Simulation summary

We ran PBE on zinc-blende AlP (No. 216) (-3% biaxial strain in the (001) plane) and found that its volume is 20.2 Å³/atom.